DFT results

Calculations on W2S3Se [#164] with PBE+D3(BJ) yield a unit cell volume of 216.0 Å³ and a number of formula units Z of 2.
Calculations on MoP2 [#12] with DFT-r2SCAN yield a unit cell volume (Z = 4) of 175.7 Å³.
Calculations on ZnBeTe2 [#115] with DFT-r2SCAN yield a cell volume (Z = 1) of 102.1 Å³ and a volume per atom of 25.53 Å³.
Calculations on TiVInC [#186] with DFT-r2SCAN yield a volume of the unit cell of 113.1 Å³ and a number of formula units Z of 2.
Calculations on InBF4 [#198] with DFT-r2SCAN yield a unit cell volume (Z = 4) of 405.8 Å³.
Calculations on CsYScI6 [#5] with r²SCAN+rVV10 yield a unit cell volume of 858.6 Å³ and a number of formula units Z of 2.
With PET-MAD-S 1.6 (machine-learned potential), we obtain for PbGe2C [#160] a volume of the conventional unit cell (hexagonal axes) of 251.5 Å³ and a number of atoms in the cell of 12.
With MACE-MPA-0 (machine-learned potential), we obtain for LaNi3Zn2 [Cmcm] a unit cell volume (24 atoms) of 399.7 Å³.
With DFT-HSE06, we obtain for Sr2Ag8ZnHg [#187] a volume of the conventional unit cell of 268.7 Å³ and a number of formula units Z of 1.
Calculations on Nb3TcCo2 [#42] with DFT-r2SCAN yield a unit cell volume of 353.5 Å³ and a number of atoms in the cell of 24.
With PET-OMat-S (machine-learned potential), we obtain for MgRhGe3 [I4mm] a volume of the unit cell (Z = 2) of 187.3 Å³ and a volume per atom of 18.73 Å³.
Calculations on ScZr3C2 [#164] with DFT-r2SCAN yield a unit-cell volume (Z = 6) of 627.8 Å³.
Calculations on ordered Hf0.5Ti0.5Se2 [#74] with DFT-PBEsol yield a unit cell volume (24 atoms) of 549.9 Å³.
With r²SCAN+D4, we obtain for GeCl [#166] a volume of the conventional unit cell (hexagonal axes, 12 atoms) of 340.1 Å³.
Calculations on Cu4Rh [#87] with DFT-PBEsol yield a cell volume (Z = 2) of 118.8 Å³ and a volume per atom of 11.88 Å³.
With DFT-PBEsol, we obtain for LaB12Pb [#123] a volume of the unit cell of 144.4 Å³ and a number of atoms in the cell of 14.
Calculations on lakargiite (CaZrO3) with r²SCAN+rVV10 yield a unit cell volume of 256.0 Å³, a number of atoms in the cell of 20 and a volume per atom of 12.80 Å³.
With r²SCAN+rVV10, we obtain for Pb6Sn [#166] a volume of the unit cell (hexagonal axes) of 630.2 Å³ and a number of atoms in the cell of 21.
Calculations on TmCu4Ag [#216] with DFT-r2SCAN yield a unit-cell volume (24 atoms) of 347.0 Å³ and a volume per atom of 14.46 Å³.
Calculations on Hf4N5 [#12] with DFT-PBE yield a volume of the unit cell of 232.7 Å³ and a number of formula units Z of 2.
Calculations on BaPtO3 [P63/mmc] with r²SCAN+rVV10 yield a unit-cell volume of 150.8 Å³, a number of atoms in the cell of 10 and a volume per atom of 15.08 Å³.
Calculations on CaN2 [#139] with DFT-PBE yield a unit-cell volume (Z = 2) of 78.00 Å³.
Calculations on rock-salt InSe [#225] with SCAN yield a unit cell volume (8 atoms) of 200.9 Å³.
Calculations on Ge2Cd2STe3 [#123] with DFT-r2SCAN yield a cell volume of 206.4 Å³, a number of formula units Z of 1 and a volume per atom of 25.79 Å³.